Simulation summary

| Crystal | Space group | Method | As quadrupolar coupling constant CQ (absolute value) [MHz] | Highest ν_NQR(As) [MHz] |
|---|---|---|---|---|
| BaMgAgAs2 | No. 119 | r²SCAN | 92.6 | 51.5 |